Calculated properties

When Ce4ZrO10 (R-3m) is calculated with r2SCAN, the volume of the unit cell (hexagonal axes) is 581.0 Å³, the number of atoms in the cell is 45 and the volume per atom is 12.91 Å³.
When trigonal Ag3Mn2FeO6 (P-3m1) is calculated with PBE+U, the cell volume V is 156.2 Å³, the number of formula units Z is 1 and the volume per atom is 13.02 Å³.
When cubic CoGe (cobalt monogermanide) (Pm-3m) is calculated with LDA, the unit cell volume is 23.23 Å³ and the number of formula units Z is 1.
When 2H-zinc selenide is calculated with PW91, the cell volume is 93.57 Å³ and the number of formula units Z is 2.
When 2H-tungsten ditelluride (P63/mmc) is calculated with PBE, the volume of the unit cell is 169.1 Å³, the number of atoms in the cell is 6 and the volume per atom is 28.19 Å³.
We ran PBE on tetragonal Ag3AsSe4 (I-42m) and found that its unit cell volume is 430.6 Å³ and its number of atoms in the cell is 16.
When Pt (Fm-3m) is calculated with r2SCAN, the unit cell volume (4 atoms) is 61.16 Å³.
When tetragonal HgFeRh4Al2 (P4/mmm) is calculated with PBEsol, the conventional cell volume is 112.2 Å³, the number of formula units Z is 1 and the volume per atom is 14.02 Å³.
When tetragonal ordered GaP0.8Sb0.2 (I-4m2) is calculated with optB88-vdW, the cell volume V (20 atoms) is 459.5 Å³.
We ran MACE-MPA-0 (machine-learned potential) on tetragonal NbN (niobium nitride) (I41md) and found that its volume of the conventional unit cell (Z = 4) is 88.02 Å³.
When tetragonal ordered Sn0.5Ge0.5Se (P4/mmm) is calculated with PBEsol, the unit-cell volume (4 atoms) is 96.17 Å³.
We ran MACE-MPA-0 (machine-learned potential) on cubic ordered BaSe0.75S0.25 (Pm-3m) and found that its conventional cell volume is 290.3 Å³ and its number of atoms in the cell is 8.
When ilmenite-type sodium bismuthate is calculated with PBEsol, the unit-cell volume (hexagonal axes, Z = 6) is 435.6 Å³.
We ran r2SCAN on rhombohedral Si4BC4P (R3m) and found that its unit cell volume (hexagonal axes) is 320.4 Å³ and its number of formula units Z is 3.
When C13H11CdCl2NO5 (P21) is calculated with r2SCAN+rVV10, the cell volume is 700.3 Å³ and the number of formula units Z is 2.
We ran r2SCAN on PdPbBi2 (P4/nmm) and found that its cell volume is 215.2 Å³ and its number of atoms in the cell is 8.
When monoclinic AgRh5Co6Al4 (Cm) is calculated with r2SCAN (remark: doubtful: it relaxed to a cell whose proportions differ from the given one's by over 8%), the unit cell volume is 414.1 Å³, the number of atoms in the cell is 32 and the volume per atom is 12.94 Å³.
When monoclinic Sr2ScTaO6 (C2/m) is calculated with SevenNet-0+D3(BJ) (machine-learned potential), the unit cell volume is 264.0 Å³ and the number of atoms in the cell is 20.
When orthorhombic MnNi5 (Cmmm) is calculated with HISS (remark: doubtful), the cell volume is 151.1 Å³, the number of formula units Z is 2 and the volume per atom is 12.60 Å³.
When orthorhombic AgAl (Cmmm) is calculated with PET-OMAD-S (machine-learned potential), the unit cell volume (Z = 2) is 65.78 Å³.
When Cu2InGaO4 (P2/m) is calculated with r2SCAN, the volume of the conventional unit cell (8 atoms) is 98.61 Å³.
We ran r2SCAN on hexagonal CaRh3Sn2 (P6/mmm) and found that its cell volume (6 atoms) is 118.4 Å³.
When Ba2Zn6In (P-3m1) is calculated with HSE06, the cell volume V is 214.8 Å³ and the number of atoms in the cell is 9.
We ran PET-MAD-S 1.6 (machine-learned potential) on TiRuRhAl (P4mm) and found that its unit cell volume (Z = 1) is 56.01 Å³.